When melilite-type Sm2Be2GeO7 is calculated with r2SCAN meta-GGA (remark: without LO-TO splitting), the highest zone-center phonon is 967 cm-1.

We ran r2SCAN with HSE06 band edges on strontium at the silicon position (SrSi) in 4H-silicon carbide (P6_3mc) (Wyckoff position 2a (0, 0, 0)) (remark: further charges may be stable) and found that its zero phonon line (electron capture at charge 0) is 1.69 eV, its relaxation energy (electron capture at charge 0) is 0.32 eV, its mean phonon energy (electron capture at charge 0) is 74 meV, its lower bound on the Huang Rhys factor (electron capture at charge 0) is 4.3, its classical barrier to nonradiative capture (electron capture at charge 0) is 1.46 eV and its emission peak if radiative (electron capture at charge 0) is 1.37 eV.

When Ca3Cu7Al2 (R-3m) is calculated with r2SCAN meta-GGA, the electrons per atom (filled shells, Cu 3d) is 9.8, the band centre from the Fermi level (filled shells, Cu 3d) is -3.26 eV, the electrons per atom (filled shells, Al 3p) is 2.8 and the band centre from the Fermi level (filled shells, Al 3p) is -3.30 eV.

When Cu2RhTiO6 (P-1) is calculated with r2SCAN meta-GGA, the density is 5.92 g/cm³, the cohesive energy is 5.01 eV/atom and the states at Fermi level is 0.183 per eV per atom.

We ran r2SCAN meta-GGA on a neutral oxygen-site vacancy (VO) in InCrO3 (Pnma) and found that its change of the net moment by a vacancy is 0.00 μB.

We ran DFT (PBEsol) on MgBePb2As4 (I-4) and found that its lowest optical phonon at the zone centre (negative if imaginary) is 46.50 cm⁻¹.

We ran HSE06 with spin–orbit coupling on electrons in LiCaSb (Pnma) and found that its Seebeck coefficient at 300 K (doping 1e+18 per cm³) is -525 μV/K, its Seebeck coefficient at 300 K (doping 1e+19 per cm³) is -330 μV/K, its Seebeck coefficient at 300 K (doping 1e+20 per cm³) is -153 μV/K and its Seebeck coefficient at 300 K (doping 1e+21 per cm³) is -40 μV/K.

We ran r2SCAN+rVV10 on Ba4Au3Ga (Pmm2) and found that its formation energy is -0.7 eV/atom.